Calculated properties

Sc₃Ni₂Ga (P4/mmm, tetragonal) | MACE-MPA-0 (machine-learned potential) | cell volume 101.6 Å³ | number of formula units Z 1
Ti2BN (Cmcm) | DFT-r2SCAN | unit cell volume (16 atoms) 161.4 Å³
Ni₃CuAl₄ (Pmmm, orthorhombic) | DFT-r2SCAN | conventional cell volume (Z = 1) 95.84 Å³
MgZnCdSeTe2 (C2) | DFT-PBEsol | unit-cell volume 705.9 Å³ | number of formula units Z 4
M-NdTaO₄ | DFT-r2SCAN | unit cell volume 318.5 Å³ | number of atoms in the cell 24
Co₅Al₄Ge (P4/mmm, tetragonal) | HISS (remark: doubtful) | unit cell volume 115.3 Å³ | number of formula units Z 1
hcp Cd | PBE+D3 | unit cell volume (2 atoms) 44.35 Å³
Cu₃VS₃Te (R3m, rhombohedral) | PET-OMAD-S (machine-learned potential) | volume of the conventional unit cell (hexagonal axes) 480.9 Å³ | number of atoms in the cell 24 | volume per atom 20.04 Å³
LiAuS2 (P42/mmc) | r2SCAN+rVV10 | unit cell volume (Z = 2) 159.3 Å³ | volume per atom 19.91 Å³
Cs2SrCaBi2 (Pccm) | DFT-PBE | cell volume V 586.7 Å³ | number of atoms in the cell 12
SnSi₃ (Fmm2, orthorhombic) | DFT-r2SCAN | unit cell volume 396.2 Å³ | number of atoms in the cell 16
Pd2PtAuZn (Cmcm) | HSE12s | volume of the conventional unit cell 302.5 Å³ | number of atoms in the cell 20
Mg₂Hg₄SeS₅ (Cm, monoclinic) | PET-OMAD-S (machine-learned potential) | unit cell volume (Z = 2) 596.3 Å³
InSnSb (F4̄3m, cubic) | DFT-PBEsol | unit-cell volume 360.2 Å³ | number of atoms in the cell 12
Lu₂W₃O₁₂ (P4̄, tetragonal) | DFT-PBE | volume of the unit cell 363.5 Å³ | number of formula units Z 1 | volume per atom 21.38 Å³
NaInSe₂ (P3̄m1, trigonal) | SOGGA11 | cell volume V (4 atoms) 100.6 Å³ | volume per atom 25.15 Å³
Zn₁₀SSe₈Te (Cm, monoclinic) | PET-MAD-S 1.6 (machine-learned potential) | conventional cell volume 917.4 Å³ | number of formula units Z 2
HfSiTe (P4/nmm) | r2SCAN+rVV10 | cell volume V 132.8 Å³ | number of formula units Z 2 | volume per atom 22.12 Å³
Na₂PtTe₂ (Cmc2₁, orthorhombic) | r2SCAN+rVV10 | cell volume V (Z = 4) 535.0 Å³
Zn₂GeO₄ (I4̄2d, tetragonal) | r2SCAN+U | unit cell volume 337.1 Å³ | number of formula units Z 4 | volume per atom 12.04 Å³
GeTaS₄ (P3m1, trigonal) | r2SCAN+rVV10 | cell volume V (6 atoms) 118.4 Å³
Zr₃N₂ (R3̄c, rhombohedral) | DFT-PBE | volume of the conventional unit cell (hexagonal axes, 30 atoms) 436.0 Å³ | volume per atom 14.53 Å³
SrLaAgZn (Cm) | DFT-r2SCAN | unit cell volume 944.9 Å³ | number of formula units Z 8 | volume per atom 29.53 Å³
L12 ScIr₃ | PET-OMat-S (machine-learned potential) | volume of the unit cell (Z = 1) 61.43 Å³